Calculated properties

We ran GGA-PBEsol on ZrTe2 [P21/m] and found that its volume of the conventional unit cell is 167.3 Å³ and its number of atoms in the cell is 6.
When CuZn2GaTe4 (copper zinc gallium telluride) [I-42m, tetragonal] is calculated with LDA, the unit cell volume is 430.1 Å³ and the number of formula units Z is 2.
When RbLiMoO4 (rubidium lithium molybdenum oxide) [P6_3, hexagonal] is calculated with GGA-PBE, the conventional cell volume is 266.4 Å³ and the number of formula units Z is 2.
We ran GGA-PBEsol on La2Cu2Cd [P4/mbm] and found that its volume of the unit cell (10 atoms) is 230.9 Å³.
We ran r²SCAN on ordered Al0.5Ga0.5B2 [Immm, orthorhombic] and found that its unit cell volume is 107.1 Å³ and its number of atoms in the cell is 12.
When ordered Ga0.5In0.5N [P3m1, trigonal] is calculated with MACE-MPA-0 (machine-learned potential), the volume of the conventional unit cell is 111.2 Å³, the number of atoms in the cell is 8 and the volume per atom is 13.90 Å³.
When VGa3O6 (vanadium gallium oxide) [R3, rhombohedral] is calculated with PBE+U, the unit cell volume (hexagonal axes) is 308.7 Å³ and the number of atoms in the cell is 30.
We ran PET-OMAD-S+D3(BJ) (machine-learned potential) on Cs3Bi2Cl9 (cesium bismuth chloride) [P321, trigonal] (remark: doubtful) and found that its unit-cell volume is 433.7 Å³ and its number of formula units Z is 1.